First-principles data

VTaNb in I4mm
functional: r2SCAN-L
cell volume V (Z = 2): 99.68 Å³

tetragonal YSc7V8O32 in I-42m, No. 121
functional: HSE06
conventional cell volume (96 atoms): 1139 Å³

orthorhombic CuInSn in Fmm2, No. 42
functional: r2SCAN
volume of the unit cell: 1026 Å³
number of atoms in the cell: 48

RbMgH2F in P4/mmm
functional: CAM-B3LYP
unit cell volume (5 atoms): 68.19 Å³

rhombohedral RbSr2TlI6 in R3, No. 146
functional: optB88-vdW
cell volume V (hexagonal axes, Z = 3): 1453 Å³

monoclinic Zr4HfCrN6 in C2/m, No. 12
functional: HSE06
volume of the conventional unit cell: 308.0 Å³
number of atoms in the cell: 24
volume per atom: 12.83 Å³

tetragonal Hf2ZrTiS8 in I-4, No. 82
functional: SevenNet-l3i5 (machine-learned potential)
volume of the unit cell: 492.3 Å³
number of formula units Z: 2

YAlO3 in R3m
functional: MACE-MPA-0 (machine-learned potential)
cell volume V (hexagonal axes): 154.4 Å³
number of formula units Z: 3
volume per atom: 10.30 Å³

monoclinic Ga3AlN3As in Pm, No. 6
functional: PET-MAD-S 1.6 (machine-learned potential)
cell volume V (Z = 1): 107.4 Å³
volume per atom: 13.43 Å³

tetragonal Hg2MgSe2Te in I-4m2, No. 119
functional: revPBE0
conventional cell volume: 369.7 Å³
number of formula units Z: 2

C36H26Cd2Cl4N8 in P-1
functional: r2SCAN+rVV10
unit cell volume (Z = 1): 835.2 Å³

orthorhombic Tl2Cu2SnS4 in Ibam, No. 72
functional: PBEsol
volume of the conventional unit cell (Z = 4): 788.2 Å³

Ca2AuBi in Fm-3m
functional: PBEsol
unit cell volume (16 atoms): 419.6 Å³

Ag2ScInS4 in I-4
functional: r2SCAN+rVV10
cell volume: 384.7 Å³
number of atoms in the cell: 16

orthorhombic Ba2ThO4 in Pbam, No. 55
functional: r2SCAN+rVV10
unit-cell volume (Z = 2): 266.8 Å³

tetragonal MgY3Al2 in P4/mmm, No. 123
functional: r2SCAN+SOC
cell volume V: 148.1 Å³
number of atoms in the cell: 6

PtAg3 in Pm-3m
functional: r2SCAN
unit cell volume (4 atoms): 66.52 Å³

trigonal CoPt2In3 in P-3m1, No. 164
functional: rVV10
conventional cell volume (6 atoms): 108.6 Å³

trigonal TiMoHfC3 in P3m1, No. 156
functional: PBEsol
cell volume V (12 atoms): 160.5 Å³

monoclinic ordered ZrGe0.5Si0.5O4 in C2/m, No. 12
functional: SevenNet-0 (machine-learned potential)
volume of the conventional unit cell: 264.3 Å³
number of atoms in the cell: 24

YRu2Li3 in P6/mmm
functional: PET-OMat-S (machine-learned potential)
cell volume: 98.25 Å³
number of formula units Z: 1

tetragonal Ca4SnO5 in P4/n, No. 85
functional: r2SCAN
volume of the conventional unit cell: 286.4 Å³
number of atoms in the cell: 20

monoclinic CuAl3 in C2/m, No. 12
functional: EAM (force field)
volume of the unit cell: 124.3 Å³
number of formula units Z: 2
volume per atom: 15.53 Å³

Ruddlesden–Popper Ba3Zr2O7
functional: r2SCAN
unit-cell volume: 386.3 Å³
number of formula units Z: 2